DFT results

Formula, Space group, Method, Remark, Result
In5P2As3, R3m, PBE+D3, -, unit cell volume (hexagonal axes) 840.1 Å³; number of formula units Z 3; volume per atom 28.00 Å³
Cr3VSeS5, P1, GGA-PBEsol, not the ground state, cell volume V (10 atoms) 166.0 Å³
ZnAu2Lu, R-3m, r²SCAN, -, "conventional cell volume (hexagonal axes, 12 atoms) 226.0 Å³"
HgAg2Pd4, Immm, SevenNet-l3i5 (machine-learned potential), -, unit cell volume 237.1 Å³; number of formula units Z 2; volume per atom 16.93 Å³
YKFr2Cl6, P-3m1, r²SCAN0, -, cell volume (Z = 1) 390.4 Å³; volume per atom 39.04 Å³
SrPd3Au2, Cmmm, GGA-PBEsol, -, conventional cell volume (12 atoms) 229.2 Å³; volume per atom 19.10 Å³
TiWPt2Al4, Pmm2, EAM (force field), -, volume of the unit cell (Z = 1) 130.4 Å³; volume per atom 16.29 Å³
Hf4Ta4Ga3Si, P2, PET-OMat-S (machine-learned potential), -, unit cell volume 217.1 Å³; number of atoms in the cell 12; volume per atom 18.09 Å³
InV3, P4/mmm, r²SCAN, -, unit cell volume (Z = 1) 60.60 Å³
Zr27PTe26, P-6m2, r²SCAN, -, volume of the unit cell (54 atoms) 1300 Å³
PtMg2O4, Imma, LDA, -, volume of the conventional unit cell (Z = 4) 301.4 Å³; volume per atom 10.76 Å³
NbTaK2O6, Imm2, GGA-PBEsol, -, unit cell volume (20 atoms) 254.7 Å³